When a (111)-oriented Ti3Sb surface [Pm-3m] (film thickness 9.5 Å) is calculated with r²SCAN, the average nearest-neighbor distance is 2.802 Å, the geometric slab thickness excluding atomic radii is 7.718 Å and the shortest interatomic distance d_min is 2.763 Å.
When GaRu2P [P4/mmm] (same cell size and shape as Ru2AlP) is calculated with r²SCAN, the average nearest-neighbor distance is 2.520 Å and the mean distance between the gallium site and the 14 closest atoms is 2.751 Å.
We ran GGA-PBEsol on FeMn3Y2Si4 [P-4m2] (shear strain of +1.5% between the [001] and [110] directions) and found that its average nearest-neighbor distance is 2.446 Å, its shortest bond length from Si to its first coordination sphere is 2.300 Å and its longest Si–neighbour distance in the first coordination sphere is 2.471 Å.
We ran r²SCAN on a (100)-oriented Pt2MnZr surface [I4/mmm] (film thickness 8.0 Å) and found that its average nearest-neighbor distance is 2.764 Å, its geometric slab thickness excluding atomic radii is 6.847 Å and its shortest interatomic distance d_min is 2.683 Å.
When ScS [P-6m2] (same cell size and shape as ScSe) is calculated with r²SCAN, the average nearest-neighbor distance is 2.761 Å and the mean distance between the sulfur site and the 6 closest atoms is 2.761 Å.
When SnZnCa2 [Fm-3m] (same cell size and shape as Ca2HgSn) is calculated with r²SCAN, the average nearest-neighbor distance is 3.313 Å and the mean distance between the zinc site and the 8 closest atoms is 3.313 Å.
We ran r²SCAN on a (11-20)-oriented GaRhSr2 surface [R3m] (film thickness 8.6 Å) and found that its average nearest-neighbor distance is 2.727 Å, its geometric slab thickness excluding atomic radii is 6.572 Å and its shortest interatomic distance d_min is 2.376 Å.
When Mg2LaZnAs3 [P63/mmc] (on the lattice of Mg2LaZnP3) is calculated with HSE, the average nearest-neighbor distance is 2.573 Å and the avg. 1NN shell distance (As site) is 2.530 Å.
When AuTa [Cmcm] (same cell size and shape as TaPt) is calculated with r²SCAN, the average nearest-neighbor distance is 2.702 Å and the mean distance between the gold site and the 11 closest atoms is 2.810 Å.
We ran r²SCAN on the (10-10) surface of Nb4V2Mo3 [P-3m1] (7.8 Å film) and found that its average nearest-neighbor distance is 2.588 Å, its geometric slab thickness excluding atomic radii is 6.306 Å and its shortest interatomic distance d_min is 2.464 Å.
When In2PAs [R3m] (+3% biaxial strain in the (0001) plane, other dimensions held) is calculated with r²SCAN, the average nearest-neighbor distance is 2.627 Å, the shortest bond length from In to its first coordination sphere is 2.587 Å and the longest In–neighbour distance in the first coordination sphere is 2.677 Å.
When BSiAsN4 [R3] (same cell size and shape as BSiPN4) is calculated with HSE, the average nearest-neighbor distance is 1.480 Å and the mean distance between the arsenic site and the 4 closest atoms is 1.714 Å.